MgHgPb [P4mm]
functional: r²SCAN
calculated density: 9.82 g cm⁻³
decomposition energy (negative if stable): 30 meV per atom
cohesion energy: 1.78 eV atom⁻¹
density of states at the Fermi level: 0.37 per eV per atom